crystal & space group & system & method & remark & result \\
\hline
PbUO$_2$(SeO$_3$)$_2$ & Pmc2$_1$ & substitutional thallium impurity at the lead site (TlPb), site 2b at 0.5 0.44 0.2 & r2SCAN with HSE06 band edges & further charges may be stable & trap level E$_t$ − E$_v$ (+/−) 1.39 eV; trap depth E$_c$ − E$_t$ (+/−) 2.16 eV \\
Ga3AlP4 & I-42m & Cr on Ga's site, site 2a at 0 0 0 & r2SCAN with HSE06 band edges & - & trap level E$_t$ − E$_v$ (+/0) 0.64 eV; trap depth E$_c$ − E$_t$ (+/0) 1.65 eV; trap level E$_t$ − E$_v$ (0/−) 1.35 eV; trap depth E$_c$ − E$_t$ (0/−) 0.94 eV; trap level E$_t$ − E$_v$ (−/2−) 2.09 eV; trap depth E$_c$ − E$_t$ (−/2−) 0.19 eV \\
Bi$_6$SeO$_{12}$ & R$\bar{3}$ & interstitial hydrogen (H$_{\mathrm{i}}$) & r2SCAN with HSE06 band edges & further charges may be stable & trap level E$_t$ − E$_v$ (+/−) 1.32 eV; trap depth E$_c$ − E$_t$ (+/−) 1.70 eV \\
cubic perovskite BZO & - & substitutional niobium impurity at the zirconium site (NbZr) & hybrid DFT (HSE06) & - & trap level E$_t$ − E$_v$ (+/0) 3.89 eV; trap depth E$_c$ − E$_t$ (+/0) 0.80 eV; trap level E$_t$ − E$_v$ (0/−) 4.32 eV; trap depth E$_c$ − E$_t$ (0/−) 0.37 eV \\
ordered Cd$_{0.8}$Zn$_{0.2}$Te & R3m & substitutional indium impurity at the cadmium site (InCd), site 3a at 0 0 0.2 & hybrid DFT (HSE06) & - & trap level E$_t$ − E$_v$ (+/0) 1.56 eV; trap depth E$_c$ − E$_t$ (+/0) 0.01 eV \\
MgCuAs & P4/nmm & missing arsenic atom (VAs) & r2SCAN with HSE06 band edges & further charges may be stable & trap level E$_t$ − E$_v$ (+/0) 0.22 eV; trap depth E$_c$ − E$_t$ (+/0) 0.01 eV \\
olivine magnesium orthogermanate & - & magnesium on the germanium site (MgGe) & hybrid DFT (HSE06) & - & trap level E$_t$ − E$_v$ (−/2−) 2.46 eV; trap depth E$_c$ − E$_t$ (−/2−) 3.01 eV \\
chalcostibite copper antimony disulfide & Pnma & substitutional tin impurity at the antimony site (SnSb) & r2SCAN+rVV10 with HSE06 band edges & - & trap level E$_t$ − E$_v$ (0/−) 0.02 eV; trap depth E$_c$ − E$_t$ (0/−) 1.59 eV \\
ordered Hf$_{0.5}$Ti$_{0.5}$O$_2$ & P2/c & substitutional chromium impurity at the hafnium site (CrHf) & hybrid DFT (HSE06) & further charges may be stable & trap level E$_t$ − E$_v$ (−/2−) 4.31 eV; trap depth E$_c$ − E$_t$ (−/2−) 0.52 eV \\
ordered Mg$_{0.25}$Cd$_{0.75}$Se & P$\bar{4}$3m & substitutional neodymium impurity at the cadmium site (NdCd) & hybrid DFT (HSE06) & 4f levels left out & trap level E$_t$ − E$_v$ (+/0) 2.01 eV; trap depth E$_c$ − E$_t$ (+/0) 0.03 eV \\
β-silicon nitride & - & complex of a substitutional oxygen impurity at the nitrogen site and a substitutional oxygen impurity at the nitrogen site (ON–ON) & PBE0 & the host may rearrange around O_N–O_N(-2); some electrons of O_N–O_N(-3) may be the host's own & trap level E$_t$ − E$_v$ (2−/3−) 5.85 eV \\
B1 barium telluride & - & interstitial lithium (Li$_{\mathrm{i}}$) & r2SCAN+rVV10 with HSE06 band edges & - & trap level E$_t$ − E$_v$ (+/0) 2.26 eV; trap depth E$_c$ − E$_t$ (+/0) 0.04 eV \\
Au$_2$O(SeO$_3$)$_2$ & Pba2 & interstitial hydrogen (H$_{\mathrm{i}}$) & hybrid DFT (HSE06) & - & trap level E$_t$ − E$_v$ (+/0) 2.18 eV; trap depth E$_c$ − E$_t$ (+/0) 0.82 eV; trap level E$_t$ − E$_v$ (0/−) 2.50 eV; trap depth E$_c$ − E$_t$ (0/−) 0.50 eV \\
orthorhombic calcium metagermanate perovskite & - & germanium on the calcium site (GeCa) & r2SCAN with HSE06 band edges & further charges may be stable & trap level E$_t$ − E$_v$ (2+/0) 2.38 eV; trap depth E$_c$ − E$_t$ (2+/0) 1.51 eV \\
alpha-potassium hydrogen difluoride & I4/mcm & substitutional sulfur impurity at the fluorine site (SF) & r2SCAN with HSE06 band edges & further charges may be stable & trap level E$_t$ − E$_v$ (3+/2+) 2.98 eV; trap depth E$_c$ − E$_t$ (3+/2+) 6.41 eV; trap level E$_t$ − E$_v$ (2+/+) 3.21 eV; trap depth E$_c$ − E$_t$ (2+/+) 6.18 eV; trap level E$_t$ − E$_v$ (+/0) 3.90 eV; trap depth E$_c$ − E$_t$ (+/0) 5.49 eV \\
Ruddlesden-Popper barium orthostannate & I4/mmm & substitutional gadolinium impurity at the barium site (GdBa) & r2SCAN with HSE06 band edges & 4f levels left out & trap level E$_t$ − E$_v$ (+/−) 4.02 eV; trap depth E$_c$ − E$_t$ (+/−) 0.35 eV \\